Computed values

compound; space group; case; theory; result
ZnSiSb2; I-42d; at 300 K; r2SCAN+rVV10; "frequency at 50% cumulative lattice thermal conductivity for 100 nm grains 64 cm^-1; frequency at 90% cumulative lattice thermal conductivity for 100 nm grains 114 cm^-1"
PTO (PbTiO₃); P2₁/m; evaluated at temperature T = 300 K; r²SCAN; "frequency at 50% cumulative lattice thermal conductivity for 100 nm grains 74 cm^-1; frequency at 90% cumulative lattice thermal conductivity for 100 nm grains 490 cm^-1"
Ba3WO6; P-1; at 300 K; r²SCAN; "frequency at 50% cumulative lattice thermal conductivity for 100 nm grains 45 cm^-1; frequency at 90% cumulative lattice thermal conductivity for 100 nm grains 334 cm^-1"
Mg5SeS4; I4/mmm; at 300 K; r²SCAN; "frequency at 50% cumulative lattice thermal conductivity for 100 nm grains 125 cm^-1; frequency at 90% cumulative lattice thermal conductivity for 100 nm grains 235 cm^-1"
MnSnTeO₆; P321; evaluated at temperature T = 600 K; r2SCAN+U; "frequency at 50% cumulative lattice thermal conductivity for 100 nm grains 67 cm^-1; frequency at 90% cumulative lattice thermal conductivity for 100 nm grains 170 cm^-1"
SrBiSbO₆; P3̄1c; evaluated at temperature T = 300 K; r²SCAN; "frequency at 50% cumulative lattice thermal conductivity for 100 nm grains 69 cm^-1; frequency at 90% cumulative lattice thermal conductivity for 100 nm grains 191 cm^-1"
CaCuMg₁₄O₁₆; Pmmm; evaluated at temperature T = 600 K; r²SCAN; "frequency at 50% cumulative lattice thermal conductivity for 100 nm grains 128 cm^-1; frequency at 90% cumulative lattice thermal conductivity for 100 nm grains 368 cm^-1"
Nb₄SiTe₄; Pbam; evaluated at temperature T = 300 K; r2SCAN+rVV10; "frequency at 50% cumulative lattice thermal conductivity for 100 nm grains 45 cm^-1; frequency at 90% cumulative lattice thermal conductivity for 100 nm grains 232 cm^-1"
erbium orthovanadate (ErVO₄); I4₁/amd; evaluated at temperature T = 600 K; r²SCAN; "frequency at 50% cumulative lattice thermal conductivity for 100 nm grains 74 cm^-1; frequency at 90% cumulative lattice thermal conductivity for 100 nm grains 329 cm^-1"
CuFeCr₄Se₈; F4̄3m; evaluated at temperature T = 600 K; r²SCAN; "frequency at 50% cumulative lattice thermal conductivity for 100 nm grains 55 cm^-1; frequency at 90% cumulative lattice thermal conductivity for 100 nm grains 114 cm^-1"
IrO₂F; Cc; evaluated at temperature T = 600 K; r²SCAN; "frequency at 50% cumulative lattice thermal conductivity for 100 nm grains 82 cm^-1; frequency at 90% cumulative lattice thermal conductivity for 100 nm grains 171 cm^-1"
BaGa₂SiSe₆; P1; evaluated at temperature T = 600 K; r2SCAN+rVV10; "frequency at 50% cumulative lattice thermal conductivity for 100 nm grains 31 cm^-1; frequency at 90% cumulative lattice thermal conductivity for 100 nm grains 113 cm^-1"
CuIn₃Sb₂Te₂; P4̄m2; evaluated at temperature T = 300 K; r2SCAN+rVV10; "frequency at 50% cumulative lattice thermal conductivity for 100 nm grains 42 cm^-1; frequency at 90% cumulative lattice thermal conductivity for 100 nm grains 89 cm^-1"
ErCu₃Fe₄O₁₂; Im3̄; evaluated at temperature T = 300 K; r2SCAN+U; "frequency at 50% cumulative lattice thermal conductivity for 100 nm grains 166 cm^-1; frequency at 90% cumulative lattice thermal conductivity for 100 nm grains 530 cm^-1"
BiMgRuO₆; P3̄1c; evaluated at temperature T = 600 K; r²SCAN; "frequency at 50% cumulative lattice thermal conductivity for 100 nm grains 81 cm^-1; frequency at 90% cumulative lattice thermal conductivity for 100 nm grains 238 cm^-1"
AgIrTeO₆; P3̄1c; evaluated at temperature T = 600 K; r²SCAN; "frequency at 50% cumulative lattice thermal conductivity for 100 nm grains 58 cm^-1; frequency at 90% cumulative lattice thermal conductivity for 100 nm grains 167 cm^-1"
AgGa₂AsSe₂; I4̄m2; evaluated at temperature T = 300 K; r2SCAN+rVV10; "frequency at 50% cumulative lattice thermal conductivity for 100 nm grains 66 cm^-1; frequency at 90% cumulative lattice thermal conductivity for 100 nm grains 172 cm^-1"
PdVF₆; P1̄; evaluated at temperature T = 300 K; r2SCAN+U; "frequency at 50% cumulative lattice thermal conductivity for 100 nm grains 58 cm^-1; frequency at 90% cumulative lattice thermal conductivity for 100 nm grains 153 cm^-1"
CaMnO3; R-3; at 600 K; r2SCAN+U; "frequency at 50% cumulative lattice thermal conductivity for 100 nm grains 96 cm^-1; frequency at 90% cumulative lattice thermal conductivity for 100 nm grains 288 cm^-1"
K₂SmMoO₄(PO₄); Ibca; evaluated at temperature T = 300 K; r²SCAN; frequency at 90% cumulative lattice thermal conductivity for 100 nm grains 843 cm^-1
Na₄NpO₅; I4/m; evaluated at temperature T = 600 K; r²SCAN; "frequency at 50% cumulative lattice thermal conductivity for 100 nm grains 71 cm^-1; frequency at 90% cumulative lattice thermal conductivity for 100 nm grains 482 cm^-1"
perovskite zinc metagermanate; Pnma; evaluated at temperature T = 300 K; r²SCAN; "frequency at 50% cumulative lattice thermal conductivity for 100 nm grains 102 cm^-1; frequency at 90% cumulative lattice thermal conductivity for 100 nm grains 319 cm^-1"
La₃AgSnS₇; P6₃; evaluated at temperature T = 600 K; r²SCAN; "frequency at 50% cumulative lattice thermal conductivity for 100 nm grains 41 cm^-1; frequency at 90% cumulative lattice thermal conductivity for 100 nm grains 84 cm^-1"
AmI3; R-3; at 300 K; r2SCAN+rVV10; "frequency at 50% cumulative lattice thermal conductivity for 100 nm grains 18 cm^-1; frequency at 90% cumulative lattice thermal conductivity for 100 nm grains 43 cm^-1"